{"formula": "half-Heusler CdLiAs", "xc": "r2SCAN meta-GGA", "band edge's slope at 300 K (valence edge at a fixed lattice) [meV/K]": 0.00, "band edge's zero point shift (valence edge at a fixed lattice) [meV]": 9, "band edge's shift at 300 K (valence edge at a fixed lattice) [meV]": 9}
{"formula": "rhombohedral BaZrB₂O₆", "sg": "R3̄", "xc": "r2SCAN meta-GGA", "band edge's slope at 300 K (conduction edge at a fixed lattice) [meV/K]": -0.41, "band edge's zero point shift (conduction edge at a fixed lattice) [meV]": -291, "band edge's shift at 300 K (conduction edge at a fixed lattice) [meV]": -372}
{"formula": "tetragonal Zn₂GeSiP₄", "sg": "I4̄", "xc": "r2SCAN meta-GGA", "band edge's slope at 300 K (valence edge at a fixed lattice) [meV/K]": 0.10, "band edge's zero point shift (valence edge at a fixed lattice) [meV]": 25, "band edge's shift at 300 K (valence edge at a fixed lattice) [meV]": 42}